Crystal & Space group & Theory & Remark & Result \\
\hline
barium iridium rhodium oxide BaIrRhO6 & P-31c & DFT (r2SCAN) & - & unit cell volume 269.1 Å³; number of atoms in the cell 18 \\
cerium zirconium oxide Ce2ZrO6 & P-3m1 & CHGNet 0.3.0+D3(BJ) (machine-learned potential) & - & unit cell volume 113.7 Å³; number of formula units Z 1 \\
alpha-PbO2-type stannic oxide & Pbcn & DFT (LDA) & doubtful & unit cell volume (12 atoms) 140.2 Å³ \\
YCuSe2 & P3m1 & DFT (PBEsol) & - & unit cell volume 89.19 Å³; number of formula units Z 1; volume per atom 22.30 Å³ \\
strontium lithium indium germanide SrLi2InGe & I4mm & DFT (r2SCAN) & - & unit cell volume 239.1 Å³; number of formula units Z 2; volume per atom 23.91 Å³ \\
Cd2Zn4STeSe4 & Cm & DFT (r2SCAN) & - & unit cell volume (Z = 2) 602.9 Å³ \\
cobalt palladium arsenide CoPdAs & F-43m & DFT (PBEsol) & - & unit cell volume (12 atoms) 174.0 Å³ \\
hafnium copper selenide HfCu3Se4 & P-43m & r2SCAN-L & - & unit cell volume (Z = 1) 186.3 Å³ \\
AgSO4 & I-4 & AM05 & - & unit cell volume (12 atoms) 167.3 Å³ \\
RbWN2F & P4/mmm & DFT (PBE) & - & unit cell volume 70.15 Å³; number of atoms in the cell 5 \\
titanium sulfide Ti18S19 & Cm & DFT (r2SCAN) & - & unit cell volume (Z = 2) 1117 Å³; volume per atom 15.09 Å³ \\
niobium carbide Nb6C5 & Pmmm & DFT (r2SCAN) & - & unit cell volume (Z = 1) 132.9 Å³ \\
elemental silicon-I & - & DFT (PBEsol) & - & unit cell volume 160.2 Å³; number of atoms in the cell 8 \\
cesium nickel thallium selenide CsNi3TlSe2 & R-3m & DFT (r2SCAN) & - & unit cell volume (hexagonal axes, 21 atoms) 546.6 Å³ \\
phenacite (beryllium orthosilicate) & - & r2SCAN+rVV10 & - & unit cell volume (hexagonal axes) 1104 Å³; number of formula units Z 18 \\
barium copper oxide BaCu3O4 & Cmmm & MACE-MPA-0 (machine-learned potential) & - & unit cell volume (Z = 2) 250.2 Å³ \\